Calculated properties

AFQMC on cohesion (against r2SCAN) run on tetragonal LiInO2 finished: correction by AFQMC to the cohesive energy = 0.06 eV per atom
AFQMC on cohesion (against r2SCAN+rVV10) run on Li3BaCuTe3 (Pmm2) finished: correction by AFQMC to the cohesive energy = -0.13 eV per atom